DFT results

Crystal; Space group; Case; Method; Remark; Result
Mg2CoZn3; R-3m; -; BLYP; -; average DOS within approximately ±0.4 eV of the Fermi level 0.463 states/eV per atom
Ba2CaS3; P-3m1; -; r2SCAN+rVV10; -; "ΔE_hull 46 meV/atom; cohesion energy 5.06 eV atom⁻¹; crystallographic density Dx 3.90 g/cm^3"
Co3Ni2BeGe3; P63/mcm; (0001) surface; r2SCAN; perhaps lowered by a distortion; surface energy σ 1.3 J/m2
Sb2Te2Se(0001) (R-3m)/Sr4P2O(101) (I4/mmm); -; -; r2SCAN+rVV10; -; "ideal work of separation (W_sep) 0.61 J/m2; closest atomic contact across the interface 2.53 angstrom; interface dipole 1.67 eV"
CaYNi2As2; P-3m1; neutral As vacancy, periodic cell with 24 atoms; WC; -; average DOS within approximately ±0.4 eV of the Fermi level 0.615 states/eV per atom
Zn6SeTe5; P-4m2; -; PBEsol; -; electron effective mass m* 0.09 m_0
BaLuCuNiO5; P4mm; -; r2SCAN; -; average DOS within approximately ±0.2 eV of the Fermi level 0.409 states/eV per atom
Sr4Cu3In; Pmm2; -; r2SCAN; -; density of states at the Fermi level 0.71 per eV per atom
BaPtZnIn; R3m; (11-20) surface, 4.5 Å film; MACE-MPA-0 (machine-learned potential); -; surface energy σ 0.6 J/m2
N; C222_1; under 2 GPa; vdW-DF3-opt1; -; frequency of the lowest Γ-point optical mode (negative values denote imaginary frequencies) 60.23 1/cm
monoclinic ZrO2; -; pair made of a Ca-for-Zr substitution and a C-for-O substitution; r2SCAN; "the host may rearrange around C_O–Ca_Zr(+2); the host may rearrange around C_O(+4)"; binding energy (C_O^•••• + Ca_Zr′′ -> (C_O-Ca_Zr)^••, isolated defects minus complex) 2.40 eV
Ti3TaN4; Pm-3m; neutral N vacancy, 3d position, fractional coordinates 0.5, 0, 0, N-rich chemical potential; r2SCAN; -; "energy of formation with atoms fixed at their unrelaxed positions 2.71 eV; change in net magnetic moment 0.0 μ_B"
CdSn2Sb2; R-3m; -; r2SCAN+rVV10; -; magnetization M 0.0 μ_B/atom
PrCuSi; P6_3/mmc; -; r2SCAN; -; "plasma frequency ωp 2.92 eV; Fermi velocity vF (rms) 3.98 ×10⁵ m/s; λ × ρ0 27.0 ×10⁻¹⁶ Ω m²; smallest principal plasma frequency 1.60 eV; maximum plasma energy ħω_p 3.39 eV; ρλ product along the best axis 21.2 ×10⁻¹⁶ Ω m²"
Sc3AlO; Pm-3m; -; r2SCAN; -; bulk modulus B 109 GPa
ZrSn2TeSSe4; Cm; -; r2SCAN+D3(BJ); -; theoretical band gap Eg 0.0 eV
YV6Sn4; R-3m; -; r2SCAN; -; magnetization M 0.0 μ_B/atom
CuNi3O6; R3; -; r2SCAN; only rough, in a semimetal; median-to-maximum ratio of the plasma frequencies along the three principal axes 0.93
Ba4Pd3; R-3m; -; r2SCAN; -; "reflectance at 450 nm 40 %; reflectance at 550 nm 44 %; reflectance at 633 nm 46 %; reflectance at 650 nm 45 %"
NiRhIr6; P4/mmm; -; r2SCAN; -; "normalized volume derivative of the magnetic moment, (V/M)(dM/dV) 2.98; bulk modulus −V(∂P/∂V) 337 GPa"
O3-LiCoO2; -; at 600 kelvin; r2SCAN+U; -; "a-axis phonon thermal conductivity κph 16 W/m-K; phonon thermal conductivity along b 16 W/m-K; lattice thermal conductivity along the c axis 3.7 W/m-K"
D022 VNi3; I4/mmm; -; optB88-vdW; -; "μ_spin(V) 0.00 μ_B; μ_spin(Ni) 0.00 μ_B"
RbGeH; P2_1/m; -; r2SCAN+rVV10; -; "conduction-band effective mass along b 0.088 m_0; electron effective mass at 13° from c* 0.28 m_0; me* at 13° from a 1.4 m_0"
MnBeZn2O4; I-42m; -; r2SCAN; -; "orientationally averaged effective hole mass (harmonic average) 2.854 m_0; maximum site-projected spin moment 4.177 μ_B"
bixbyite In2O3; -; pair made of a Zn-for-In substitution and a Ti-for-In substitution; r2SCAN; -; "binding energy (Ti_In^• + Zn_In^× -> (Ti_In-Zn_In)^•, isolated defects minus complex) 0.21 eV; binding energy (Ti_In^• + Zn_In′ -> (Ti_In-Zn_In)^×, isolated defects minus complex) 0.47 eV"
YbNi2P2; I4/mmm; -; r2SCAN; -; "ε2 at 3 eV excluding the intraband (Drude) term 9.9; ε2 at 5 eV excluding the intraband (Drude) term 7.6"
CuGa3As2Te2(001) surface; P-4m2; -; r2SCAN+rVV10; -; VBM depth below vacuum 5.4 eV
Rb2S(110) (Fm-3m)/SrCN2(01-12) (R-3m); -; -; r2SCAN+rVV10; -; "ideal work of separation (W_sep) 0.61 J/m2; closest atomic contact across the interface 2.89 angstrom; interface dipole -0.54 eV"
ordered HfAs0.5P0.5; R3m; -; r2SCAN; -; "electric field gradient Vzz at As 0.56 ×10²¹ V/m²; quadrupole asymmetry parameter for arsenic 0.00; absolute value of eQV_zz/h at the arsenic nucleus 4.22 MHz; highest As NQR frequency 2.11 MHz; electric field gradient Vzz at P 0.89 ×10²¹ V/m²; quadrupole asymmetry parameter for phosphorus 0.00"
BiSbTeSe2; R3m; -; PBE+D3; -; mean atomic volume 29 Å³ per atom
K2NdP5O15; Cc; -; r2SCAN; -; "strongest infrared line wavenumber 969 1/cm; intensity of the strongest infrared line 1750 km/mol; IR intensity summed over all modes 15518 km/mol; highest polar longitudinal optical phonon frequency 1327 1/cm"
Cu2MgO4; P2/c; -; r2SCAN; -; "shear modulus of elasticity 50 GPa; Young's modulus 127 GPa"